At the r2SCAN meta-GGA level, monoclinic Ba2MgPt2In3 intermetallic [#8] shows a G of 24.1 GPa, a tensile modulus of 61.6 GPa, a Poisson's ratio ν of 0.28, a ρ_calc of 8.01 g cm⁻³, a B of 41.5 GPa and a universal anisotropy factor AU of 1.0. According to r2SCAN meta-GGA, cubic Rh3Sb (rhodium antimonide) [#221] has a G of 113 GPa, a tensile modulus of 291 GPa, a Poisson's ratio ν of 0.29, a ρ_calc of 11.8 g cm⁻³, a B of 227 GPa and a universal anisotropy factor AU of 0.13. At the r2SCAN meta-GGA level, cubic ScTi3Pd12 intermetallic [#229] shows a G of 92.2 GPa and a tensile modulus of 238 GPa. According to r2SCAN meta-GGA, TaCoB4 [P6/mmm] has a G of 166 GPa, a tensile modulus of 420 GPa, a Poisson's ratio ν of 0.27, a ρ_calc of 9.68 g cm⁻³, a B of 286 GPa and a universal anisotropy factor AU of 0.82. At the r2SCAN+rVV10 level, orthorhombic ordered GaAs0.5P0.5 [#26] shows a G of 52 GPa and a tensile modulus of 129 GPa. At the r2SCAN meta-GGA level, tetragonal La5Ag intermetallic [#123] shows a G of 16.6 GPa, a tensile modulus of 42.1 GPa, a Poisson's ratio ν of 0.27, a ρ_calc of 6.36 g cm⁻³, a B of 30.2 GPa and a universal anisotropy factor AU of 1.4. According to r2SCAN meta-GGA, monoclinic BaNi2S4 (barium nickel sulfide) [#11] has a G of 26.8 GPa, a tensile modulus of 69.3 GPa, a Poisson's ratio ν of 0.29, a ρ_calc of 4.46 g cm⁻³, a B of 52.8 GPa and a universal anisotropy factor AU of 1.1. At the r2SCAN meta-GGA level, hexagonal Cu3Ti4TaO12 (copper titanium tantalum oxide) [#193] shows a G of 57 GPa and a tensile modulus of 148 GPa. According to r2SCAN meta-GGA, tetragonal La3Rh2Zn intermetallic [#123] has a G of 11.1 GPa, a tensile modulus of 31.7 GPa, a Poisson's ratio ν of 0.43, a ρ_calc of 7.90 g cm⁻³, a B of 69.8 GPa and a universal anisotropy factor AU of 9.0. According to r2SCAN+rVV10, C10H7Cl2NO [P-1] has a G of 6.0 GPa, a tensile modulus of 15.6 GPa, a Poisson's ratio ν of 0.30, a ρ_calc of 1.69 g cm⁻³, a B of 12.5 GPa and a universal anisotropy factor AU of 2.7. At the r2SCAN+rVV10 level, monoclinic La4YTe7 (lanthanum yttrium telluride) [#12] shows a G of 22 GPa and a tensile modulus of 57 GPa. According to r2SCAN meta-GGA, orthorhombic Y4Au3Ge (yttrium gold germanide) [#25] has a G of 30.6 GPa, a tensile modulus of 82.2 GPa, a Poisson's ratio ν of 0.34, a ρ_calc of 8.88 g cm⁻³, a B of 87.3 GPa and a universal anisotropy factor AU of 1.6. According to r2SCAN meta-GGA, monoclinic strontium metaniobate has a G of 62.3 GPa, a tensile modulus of 159 GPa, a Poisson's ratio ν of 0.28, a ρ_calc of 5.14 g cm⁻³, a B of 118 GPa and a universal anisotropy factor AU of 0.28. Measurements on SrNb2O6 (P21/c) find a density of 5.11 g/cm³ (monoclinic, 298 K). According to r2SCAN meta-GGA, orthorhombic Ca2RhZn intermetallic [#38] has a G of 23.2 GPa, a tensile modulus of 59.1 GPa, a Poisson's ratio ν of 0.27, a ρ_calc of 4.30 g cm⁻³, a B of 43.5 GPa and a universal anisotropy factor AU of 0.13. At the r2SCAN+rVV10 level, trigonal NiTeSe [#156] shows a G of 27.6 GPa, a tensile modulus of 72.0 GPa, a Poisson's ratio ν of 0.30, a ρ_calc of 7.29 g cm⁻³, a B of 52.9 GPa and a universal anisotropy factor AU of 3.1. In experiments on NiTeSe (kitkaite, P-3m1), the density is 7.22 g/cm³ (natural mineral). At the r2SCAN+rVV10 level, rhombohedral KOsO3 (potassium osmium oxide) [#148] shows a G of 32 GPa and a tensile modulus of 85 GPa. At the r2SCAN meta-GGA level, monoclinic IrGeAs [#14] shows a G of 112 GPa, a tensile modulus of 275 GPa, a Poisson's ratio ν of 0.23, a ρ_calc of 11 g cm⁻³, a B of 165 GPa and a universal anisotropy factor AU of 0.57. At the r2SCAN meta-GGA level, tetragonal VSn intermetallic [#139] shows a G of 59.7 GPa, a tensile modulus of 146 GPa, a Poisson's ratio ν of 0.22, a ρ_calc of 7.18 g cm⁻³, a B of 87.1 GPa and a universal anisotropy factor AU of 0.09. At the r2SCAN+rVV10 level, triclinic CrMoTe4 (chromium molybdenum telluride) [#1] shows a G of 17.0 GPa, a tensile modulus of 43.4 GPa, a Poisson's ratio ν of 0.28, a ρ_calc of 6.98 g cm⁻³, a B of 30.1 GPa and a universal anisotropy factor AU of 2.3. According to r2SCAN meta-GGA, hexagonal Zr6RuTe2 (zirconium ruthenium telluride) [#189] has a G of 60.6 GPa, a tensile modulus of 156 GPa, a Poisson's ratio ν of 0.29, a ρ_calc of 7.69 g cm⁻³, a B of 121 GPa and a universal anisotropy factor AU of 0.09. According to r2SCAN meta-GGA, hexagonal InZr3N2 (indium zirconium nitride) [#194] has a G of 103 GPa, a tensile modulus of 258 GPa, a Poisson's ratio ν of 0.25, a ρ_calc of 7.39 g cm⁻³, a B of 169 GPa and a universal anisotropy factor AU of 0.08. According to r2SCAN+rVV10, orthorhombic Rb2CuTaSe4 (rubidium copper tantalum selenide) [#70] has a G of 9 GPa and a tensile modulus of 25 GPa. At the r2SCAN meta-GGA level, monoclinic Bi2MgRuO6 (bismuth magnesium ruthenium oxide) [#14] shows a G of 66.9 GPa, a tensile modulus of 167 GPa, a Poisson's ratio ν of 0.25, a ρ_calc of 8.54 g cm⁻³, a B of 110 GPa and a universal anisotropy factor AU of 0.20. At the r2SCAN meta-GGA level, herbertsmithite (Cu3Zn(OH)6Cl2) shows a G of 25.1 GPa, a tensile modulus of 67.6 GPa, a Poisson's ratio ν of 0.35, a ρ_calc of 3.77 g cm⁻³, a B of 73.6 GPa and a universal anisotropy factor AU of 1.5.